First-principles data

DFT (PBEsol) gives Ga5AlN3As3 (Cm) a D(E) averaged from about 0.4 eV below to about 0.4 eV above EF of 0.063 states/eV per atom.

r2SCAN meta-GGA predicts that Ni6AlGe (P4/mmm) has a perceptual lightness L* of 82, an a* value of 0.00, a CIELAB b* of 7 and a C*ab of 7.

r2SCAN meta-GGA gives CoPt5 (C2/m) an electronic density of states N(EF) with SO coupling of 0.98 per eV per atom and a spin-orbit-corrected cohesive energy E_coh of 5.12 eV per atom.

r2SCAN+U shifted to the HSE06 gap gives SrMnB2O5 (Pbca) an optical absorption edge at 1 μm⁻¹ (direct transitions only) of 5.91 eV, a calculated offset of the absorption onset above the band gap of 0.72 eV, an optical absorption edge at 10 μm⁻¹ (direct transitions only) of 6.31 eV, an α_dir(589 nm) of 0.00 per μm and an ideal solar cell efficiency η (thickness L = 0.5 μm, direct absorption) of 0.0 %.

r2SCAN + SOC predicts that mobile electrons in AgCuIn2Sn2S8 (Imm2) (remark: The undoped crystal's own electrons and holes change the coefficient by 10 μV/K or more up to 10¹⁸ per cm³ at 900 K, and the second set's often at heavier doping and lower temperature too. Those values hang on the gap, and on giving electrons and holes the same relaxation time. r2SCAN usually makes a gap too narrow. HSE06 gives these bands a gap of 1.38 eV) has a maximum S²σ/τ at 300 K of 4.8 ×10¹⁰ W/(m K² s), a maximum S²σ/τ at 600 K of 14 ×10¹⁰ W/(m K² s) and a maximum S²σ/τ at 900 K of 26 ×10¹⁰ W/(m K² s).

r2SCAN + SOC gives holes in Sb3O4Cl (P2/c) a thermopower at 900 K for a doping level of 1e+18 cm⁻³ of 791 uV/K, a thermopower at 900 K for a doping level of 1e+19 cm⁻³ of 592 uV/K, a thermopower at 900 K for a doping level of 1e+20 cm⁻³ of 394 uV/K and a thermopower at 900 K for a doping level of 1e+21 cm⁻³ of 194 uV/K.

HSE06+D3(BJ) predicts that C3Br6 (P-1) has an effective mass of electrons of 1.55 m₀.

r2SCAN meta-GGA predicts that orthorhombic BaNi2P4 has a critical temperature for superconductivity with Coulomb parameter μ* = 0.10 of 0.00 K and a critical temperature for superconductivity with Coulomb parameter μ* = 0.16 of 0.00 K.

BEEF-vdW gives Ga5NAs4 (Imm2) (remark: doubtful: it includes the strain energy of another functional's geometry) a formation energy of -0.2 eV per atom.

r2SCAN+rVV10 gives a LaRh (010) [Cmcm]/ErAuSn (110) [F-43m] junction a shortest nearest-neighbor distance across the interface of 2.84 angstrom and an interfacial dipole shift of -1.31 eV.

HSE06 hybrid DFT predicts that MoO2 (Pnma) has a κph at 300 K along the most thermally conductive direction, from the BTE at the HSE06 level of 27.35 W/m·K.

r2SCAN meta-GGA gives HfTaCo2 (Cmcm) a formation energy of -0.3 eV per atom.